{"formula": "GeSb2Se4", "sg": "R3m", "case": "electron carriers", "xc": "r²SCAN with spin–orbit coupling", "remark": "The undoped crystal's own electrons and holes change the coefficient by 10 μV/K or more up to 10¹⁹ per cm³ at 300 K, up to 10²⁰ at 600 K and up to 10²⁰ at 900 K, and the second set's often at heavier doping and lower temperature too. Those values, of which some even have their sign reversed, hang on the gap, and on giving electrons and holes the same relaxation time. r2SCAN usually makes a gap too narrow. HSE06 gives these bands a gap of 0.08 eV", "highest power factor over relaxation time (300 K) [×10¹⁰ W/(m K² s)]": 13, "highest power factor over relaxation time (600 K) [×10¹⁰ W/(m K² s)]": 34, "highest power factor over relaxation time (900 K) [×10¹⁰ W/(m K² s)]": 55}
{"formula": "Ag2CdSnTe3S", "sg": "Cm", "case": "holes", "xc": "r²SCAN with spin–orbit coupling", "remark": "The undoped crystal's own electrons and holes change the coefficient by 10 μV/K or more up to 10¹⁸ per cm³ at 300 K, up to 10¹⁹ at 600 K and up to 10²⁰ at 900 K, and the second set's often at heavier doping and lower temperature too. Those values, of which some even have their sign reversed, hang on the gap, and on giving electrons and holes the same relaxation time. r2SCAN usually makes a gap too narrow. HSE06 gives these bands a gap of 0.57 eV", "highest power factor over relaxation time (with a coefficient of at least 100 microvolt per K, 300 K) [×10¹⁰ W/(m K² s)]": 6.1}
{"formula": "AgBSe2", "sg": "C2/c", "case": "hole transport", "xc": "r²SCAN with spin–orbit coupling", "highest power factor over relaxation time (300 K) [×10¹⁰ W/(m K² s)]": 12, "highest power factor over relaxation time (600 K) [×10¹⁰ W/(m K² s)]": 28, "highest power factor over relaxation time (900 K) [×10¹⁰ W/(m K² s)]": 43}
{"formula": "Sr2Zr3O8", "sg": "C2/m", "case": "electron carriers", "xc": "HSE06 with spin–orbit coupling", "highest power factor over relaxation time (300 K) [×10¹⁰ W/(m K² s)]": 5.9, "highest power factor over relaxation time (600 K) [×10¹⁰ W/(m K² s)]": 18, "highest power factor over relaxation time (900 K) [×10¹⁰ W/(m K² s)]": 33}